monoclinic KNa(N3)2 (C2/m, monoclinic) | PBEsol, harmonic, at constant volume | isochoric heat capacity at T = 298 K from harmonic lattice dynamics (DFT-PBEsol): 144.8 J/(mol K)
tetragonal Ba3La2Al2O7(O2)2 (I4/mmm, tetragonal) | PBEsol, harmonic, at constant volume | isochoric heat capacity at T = 298 K from harmonic lattice dynamics (DFT-PBEsol): 365 J/(mol K)
Sr2PdC3 (P3m1) | PBEsol, harmonic, at constant volume | isochoric heat capacity at T = 298 K from harmonic lattice dynamics (DFT-PBEsol): 102.0 J/(mol K)
orthorhombic TiBeB (Imma, orthorhombic) | PBEsol, harmonic, at constant volume | isochoric heat capacity at T = 298 K from harmonic lattice dynamics (DFT-PBEsol): 49.2 J/(mol K)
KBaAlF6 (P3m1) | PBEsol, harmonic, at constant volume | isochoric heat capacity at T = 298 K from harmonic lattice dynamics (DFT-PBEsol): 190.8 J/(mol K)
cubic Tl2Ba2O3 (I2_13, cubic) | PBEsol, harmonic, at constant volume | isochoric heat capacity at T = 298 K from harmonic lattice dynamics (DFT-PBEsol): 163.1 J/(mol K)
cubic AlP2 (Pa-3, cubic) | PBEsol, harmonic, at constant volume | isochoric heat capacity at T = 298 K from harmonic lattice dynamics (DFT-PBEsol): 65.1 J/(mol K)
tetragonal TiSiAs (P4/nmm, tetragonal) | PBEsol, harmonic, at constant volume | isochoric heat capacity at T = 298 K from harmonic lattice dynamics (DFT-PBEsol): 66.0 J/(mol K)
B3 BeSe | PBEsol, harmonic, at constant volume | isochoric heat capacity at T = 298 K from harmonic lattice dynamics (DFT-PBEsol): 39.2 J/(mol K)
KAgSe (P63/mmc), element: K | PBEsol, harmonic, at constant volume | isochoric heat capacity at T = 298 K from harmonic lattice dynamics (DFT-PBEsol): 72.9 J/(mol K)
KAuS2 (P4/mbm), element: K | PBEsol, harmonic, at constant volume | isochoric heat capacity at T = 298 K from harmonic lattice dynamics (DFT-PBEsol): 92.4 J/(mol K)
trigonal NaCaYF6 (P3, trigonal) | PBEsol, harmonic, at constant volume | isochoric heat capacity at T = 298 K from harmonic lattice dynamics (DFT-PBEsol): 196.2 J/(mol K)
YCuSi (P63/mmc) | PBEsol, harmonic, at constant volume | isochoric heat capacity at T = 298 K from harmonic lattice dynamics (DFT-PBEsol): 69.0 J/(mol K)
tetragonal TbPd2P2 (I4/mmm, tetragonal) | PBEsol, harmonic, at constant volume | isochoric heat capacity at T = 298 K from harmonic lattice dynamics (DFT-PBEsol): 115.5 J/(mol K)
tetragonal YbNiGeF (P4/nmm, tetragonal) | PBEsol, harmonic, at constant volume | isochoric heat capacity at T = 298 K from harmonic lattice dynamics (DFT-PBEsol): 92.8 J/(mol K)
LiSi8 (P-6m2) | PBEsol, harmonic, at constant volume | isochoric heat capacity at T = 298 K from harmonic lattice dynamics (DFT-PBEsol): 185.4 J/(mol K)
hexagonal Zr2B2S (P6_3/mmc, hexagonal) | PBEsol, harmonic, at constant volume | isochoric heat capacity at T = 298 K from harmonic lattice dynamics (DFT-PBEsol): 93.5 J/(mol K)
hexagonal Y5Ge3 (P6_3/mcm, hexagonal) | PBEsol, harmonic, at constant volume | isochoric heat capacity at T = 298 K from harmonic lattice dynamics (DFT-PBEsol): 192.0 J/(mol K)
cubic Li2IrGe (F-43m, cubic) | PBEsol, harmonic, at constant volume | isochoric heat capacity at T = 298 K from harmonic lattice dynamics (DFT-PBEsol): 85.2 J/(mol K)